{"compound": "Sc6Ge2AsSe3", "space_group": "C2/m", "method": "DFT (r2SCAN)", "energy above hull [meV/atom]": 0.0, "cohesive energy [eV/atom]": 5.08, "states at Fermi level [per eV per atom]": 0.20, "unenhanced Sommerfeld coefficient [mJ/(mol K²)]": 5.6, "density [g/cm³]": 4.84}
{"compound": "InSbTe4", "space_group": "C2/m", "method": "r2SCAN+rVV10", "energy above hull [meV/atom]": 89, "cohesive energy [eV/atom]": 2.72, "states at Fermi level [per eV per atom]": 0.45, "unenhanced Sommerfeld coefficient [mJ/(mol K²)]": 6.30, "density [g/cm³]": 6.65, "formation energy with spin-orbit coupling [eV/atom]": -0.146}